Computed values

r2SCAN+rVV10 predicts that BaCaRh₂Si₂ (space group P4mm) has a unit cell volume (6 atoms) of 141.8 Å³.
r2SCAN gives YPO₄ (space group P-62m) a volume of the unit cell of 226.8 Å³, a number of formula units Z of 3 and a volume per atom of 12.60 Å³.